{"compound": "SrPtSb", "space_group": "P63/mmc", "method": "r2SCAN+rVV10", "orbital-resolved DOS at EF for Sr 4d (eV⁻¹ per Sr atom)": 0.31, "orbital-resolved DOS at EF for Pt 5d (eV⁻¹ per Pt atom)": 0.45, "orbital-resolved DOS at EF for Sb 5s (eV⁻¹ per Sb atom)": 0.025, "orbital-resolved DOS at EF for Sb 5p (eV⁻¹ per Sb atom)": 0.70}